{"compound": "Sc2Hf2N3", "space_group": "C2/m", "method": "r²SCAN", "quadrupole coupling size (Hf) [MHz]": 1385, "highest NQR line (Hf) [MHz]": 297}
{"compound": "eta-TiNi3", "space_group": "P63/mmc", "method": "r²SCAN", "resistivity times mean free path along worst axis [×10⁻¹⁶ Ω m²]": 61.9}
{"compound": "Co3Si4", "space_group": "C2/m", "system": "(20-1) surface, ending in Si over Si and Co", "method": "r²SCAN", "surface energy [J/m2]": 1.6}
{"compound": "rhodium (100) [Fm-3m]/calcium oxide (100) [Fm-3m] junction", "method": "r2SCAN+rVV10", "shortest distance across [Å]": 2.34, "interface dipole [eV]": 2.77}
{"compound": "CaGe4O9", "space_group": "C2", "system": "neutral missing Ge atom (v_Ge), 4c position, (x, y, z) = (0.22, 0.29, 0.32), germanium-rich environment", "method": "r²SCAN", "change of net moment [μB]": 0.0}
{"compound": "CaNi2O4", "space_group": "P2/c", "method": "harmonic phonons (r2SCAN, with PBEsol+U's Born charges)", "zero-point energy by r2SCAN [meV per atom]": 67.8, "top of the phonon spectrum by r2SCAN [cm⁻¹]": 653, "lowest phonon among the waves that double the cell (negative if imaginary) by r2SCAN [cm⁻¹]": 21, "ratio of the lowest phonon gap's upper edge to its lower (1 if there is no gap) by r2SCAN": 1, "harmonic heat capacity per volume at 298 K by r2SCAN [MJ/(m³·K)]": 2.83}
{"compound": "Y2Ti4O11", "space_group": "C2/c", "method": "r2SCAN shifted to the HSE06 gap", "refractive index at 589 nm (nearly perpendicular to the bc plane)": 2.15, "refractive index at 589 nm (along b)": 2.22, "refractive index at 589 nm (at 6° from c)": 2.23}
{"compound": "MgIn2GeN4", "space_group": "I-42m", "method": "r2SCAN+rVV10", "density [g/cm³]": 5.87, "energy above competing phases [meV/atom]": 39, "cohesive energy [eV/atom]": 4.21}
{"compound": "MgHfPd2Bi2", "space_group": "I-42d", "method": "r²SCAN", "reflectance (450 nm) [%]": 48, "reflectance (550 nm) [%]": 48, "reflectance (633 nm) [%]": 47, "reflectance (650 nm) [%]": 48}
{"compound": "C16H10", "space_group": "P21/c", "method": "r2SCAN+rVV10", "electrons per atom (filled shells, C 2p)": 3.1, "band centre from the valence band top (filled shells, C 2p) [eV]": -5.37, "electrons per atom (filled shells, H 1s)": 0.7, "band centre from the valence band top (filled shells, H 1s) [eV]": -6.08}
{"compound": "Ba3GeO5", "space_group": "I4/mcm", "system": "n-type conduction", "method": "HSE06 + SOC", "highest power factor over relaxation time (with a coefficient of at least 100 microvolt per K, 300 K) [×10¹⁰ W/(m K² s)]": 2.6}
{"compound": "CuGa4Al", "space_group": "I4/mcm", "system": "neutral Cu vacancy, 24-atom cell", "method": "r²SCAN", "mean outward shift of the defect site's first shell of neighbours [Å]": -0.090, "largest shift of a host atom [Å]": 0.109}
{"compound": "GaAl3As4", "space_group": "P-43m", "system": "n-type conduction", "method": "HSE06 + SOC", "Seebeck coefficient at 600 K (doping 1e+18 per cm³) [μV/K]": -435, "Seebeck coefficient at 600 K (doping 1e+19 per cm³) [μV/K]": -263, "Seebeck coefficient at 600 K (doping 1e+20 per cm³) [μV/K]": -161, "Seebeck coefficient at 600 K (doping 1e+21 per cm³) [μV/K]": -65}
{"compound": "Rb2CuI2Cl2", "space_group": "Cmce", "method": "r2SCAN+U+rVV10", "quadrupole coupling size (Cu) [MHz]": 42.3, "highest NQR line (Cu) [MHz]": 21.4, "field gradient Vzz (I) [×10²¹ V/m²]": 40.0, "field gradient's asymmetry (I)": 0.16, "quadrupole coupling size (I) [MHz]": 666, "highest NQR line (I) [MHz]": 199}
{"compound": "La2AgAu3Si4", "space_group": "C222", "method": "PET-OMat-S (machine-learned potential)", "volume [Å³/atom]": 20}
{"compound": "Sr2MgCu3Sn4", "space_group": "P-4m2", "method": "r²SCAN", "absorption of a small sphere in water (400 to 700 nm) [μm²/μm³]": 19, "absorption of a small sphere in water (700 to 1350 nm) [μm²/μm³]": 8.4}
{"compound": "ScRu2IrC", "space_group": "P4/mmm", "method": "r²SCAN", "interband ε2 (0.5 eV)": 18, "interband ε2 (0.75 eV)": 19, "interband ε2 (1 eV)": 16, "interband ε2 (1.25 eV)": 11, "interband ε2 (1.5 eV)": 12, "interband ε2 (2 eV)": 18}
{"compound": "Y2FeB6", "space_group": "Pbam", "method": "r²SCAN", "nearest neighbours (B–B) [Å]": 1.69, "nearest neighbours (Fe–B) [Å]": 2.28, "nearest neighbours (Y–B) [Å]": 2.56}
{"compound": "Pb2Bi2S5", "space_group": "P-3m1", "system": "P-3m1-type order, 0% pairs of dissimilar atoms", "method": "HSE06", "remark": "doubtful: it includes the strain energy of another functional's geometry", "formation energy [eV/atom]": -0.2}
{"compound": "NiRuSbO6", "space_group": "P-31c", "system": "antimony-121 Mössbauer spectra", "method": "r²SCAN", "isomer shift against InSb (Sb) [mm/s]": 7.05, "quadrupole coupling (Sb) [mm/s]": -2.41, "field gradient Vzz (Sb) [×10²¹ V/m²]": 5.49, "field gradient's asymmetry (Sb)": 0.25}
{"compound": "chalcopyrite ZnGeP2", "space_group": "I-42d", "system": "+1% biaxial strain in the (110) plane, other dimensions held", "method": "LDA", "energy relative to the unstrained cell [meV/atom]": 2.585, "mean in-plane stress, positive in tension [GPa]": 2.102}
{"compound": "bcc Pt", "method": "AM05", "density of states within about 0.2 eV of the Fermi level [states/eV per atom]": 0.961, "mean Fermi velocity [10⁵ m/s]": 6.757}
{"compound": "Ba2ZnO2Cl2", "space_group": "C2/m", "method": "r²SCAN", "volume [Å³/atom]": 23}
{"compound": "MgZnZrO4", "space_group": "Imma", "method": "r²SCAN", "volume [Å³/atom]": 12}
{"compound": "niobium monoxide (100) [Pm-3m]/NdHg (100) [Pm-3m] junction", "method": "r2SCAN+rVV10", "work of separation [J/m²]": 2.22, "shortest distance across [Å]": 2.60, "contact potential [eV]": 0.20}
{"compound": "AuTl/a-SiO2 interface", "method": "r2SCAN with HSE06 band edges", "remark": "a learned potential made the glass; doubtful", "hole barrier [eV]": 5.65}
{"compound": "Y16Mg3Ir4Al", "space_group": "R3m", "method": "r²SCAN", "volume [Å³/atom]": 27}
{"compound": "YNi3Ga4", "space_group": "P4/mmm", "method": "r²SCAN", "formation energy [eV/atom]": -0.5}
{"compound": "PbS", "space_group": "Pnma", "system": "(011) surface, ending in Pb over S", "method": "r2SCAN+rVV10", "tensile surface stress averaged over directions [N/m]": 0.3}
{"compound": "B82-Zr2Al", "space_group": "P63/mmc", "system": "(10-10) surface, ending in ZrAl over ZrAl and, on the other side, ending in 2 Zr over ZrAl", "method": "r²SCAN", "mean surface energy [J/m²]": 1.98, "mean tensile surface stress averaged over directions [N/m]": 1.0}
{"compound": "stannite Cu2ZnSiS4", "space_group": "I-42m", "method": "HSE06", "formation energy [eV/atom]": -0.7}
{"compound": "LiCu3TiS4", "space_group": "P-43m", "system": "r2SCAN-optimized structure", "method": "HSE06 with spin-orbit coupling", "calculated least direct gap [eV]": 3.03}